Computed values

CuNb₄ (space group No. 69) / r2SCAN / unit cell volume 336.1 Å³ / number of atoms in the cell 20 / volume per atom 16.80 Å³
theta-Al₁₃Fe₄ (space group No. 12) / revPBE+D3 / cell volume V (102 atoms) 1396 Å³
Hg₃Pb₂Se₂Te₃ (space group No. 12) / r2SCAN / cell volume V 587.3 Å³ / number of formula units Z 2
GaS₉SbSm₄ (space group No. 41) / optB86b-vdW / conventional cell volume 2706 Å³ / number of atoms in the cell 120 / volume per atom 22.55 Å³
Hg7Cu (space group Fmmm) / LDA / cell volume (Z = 4) 663.7 Å³ / volume per atom 20.74 Å³
AgGdMg₂ (space group No. 139) / HSE12s / volume of the unit cell 181.5 Å³ / number of atoms in the cell 8
ZrCo2Si2 (space group I4/mmm) / r2SCAN / unit-cell volume 132.8 Å³ / number of atoms in the cell 10 / volume per atom 13.28 Å³
BrGa₂IS₂ (space group No. 25) / HSE06+D3(BJ) / unit-cell volume 142.8 Å³ / number of formula units Z 1